First-principles data

Task: estimate the r2SCAN with HSE06's shift result for amorphous Al60Hf18Ti14La8 oxide (remark: a learned potential made the glass).
Answer: calculated optical gap E_opt from Tauc extrapolation 4.386 eV and refractive index (633 nm) 1.902

Q: What does r2SCAN with HSE06's shift give for amorphous germanium-silicon-tellurium (8 at.% Ge, 28 at.% Si and 64 at.% Te) (remark: a learned potential made the glass; this method failed a lab check: Tauc gap, between like materials)?
A: The calculated optical gap E_opt from Tauc extrapolation is 0.943 eV.

Task: estimate the r2SCAN with HSE06's shift result for amorphous germanium-tellurium-sulfur (16 at.% Ge, 64 at.% Te and 20 at.% S) (remark: a learned potential made the glass; this method failed a lab check: Tauc gap, between like materials).
Answer: calculated optical gap E_opt from Tauc extrapolation 0.414 eV

Task: estimate the r2SCAN with HSE06's shift result for amorphous B19Si17.5O63.5 (remark: a learned potential made the glass).
Answer: calculated optical gap E_opt from Tauc extrapolation 8.072 eV and refractive index (633 nm) 1.477

Q: What does r2SCAN with HSE06's shift give for amorphous Hf17Ta8Si7O68 (remark: a learned potential made the glass)?
A: The calculated optical gap E_opt from Tauc extrapolation is 5.150 eV and the refractive index (633 nm) is 1.963.

Task: estimate the r2SCAN with HSE06's shift result for amorphous Nb19Ge8.3Ta2.4O70.2 (remark: a learned potential made the glass).
Answer: calculated optical gap E_opt from Tauc extrapolation 4.266 eV and refractive index (633 nm) 1.997

Task: estimate the r2SCAN with HSE06's shift result for amorphous Ta71Hf29 oxide (remark: a learned potential made the glass).
Answer: calculated optical gap E_opt from Tauc extrapolation 4.695 eV and refractive index (633 nm) 2.121

Task: estimate the r2SCAN with HSE06's shift result for amorphous Zr57Ti43 oxide (remark: a learned potential made the glass).
Answer: calculated optical gap E_opt from Tauc extrapolation 4.197 eV and refractive index (633 nm) 2.325

Q: What does r2SCAN with HSE06's shift give for amorphous Zr12.7Al12Hf10.6O64.7 (remark: a learned potential made the glass)?
A: The calculated optical gap E_opt from Tauc extrapolation is 5.374 eV and the refractive index (633 nm) is 2.021.

Q: What does r2SCAN with HSE06's shift give for amorphous Sn21.5W6.1Ga4.5O67.9 (remark: a learned potential made the glass)?
A: The calculated optical gap E_opt from Tauc extrapolation is 3.217 eV and the refractive index (633 nm) is 2.038.

Q: What does r2SCAN with HSE06's shift give for amorphous germanium-silicon-tellurium-selenium (13 at.% Ge, 23 at.% Si, 35 at.% Te and 29 at.% Se) (remark: a learned potential made the glass; this method failed a lab check: Tauc gap, between like materials)?
A: The calculated optical gap E_opt from Tauc extrapolation is 1.204 eV.

Q: What does r2SCAN with HSE06's shift give for amorphous In6Se67S27 (remark: a learned potential made the glass; this method failed a lab check: Tauc gap, between like materials)?
A: The calculated optical gap E_opt from Tauc extrapolation is 1.509 eV.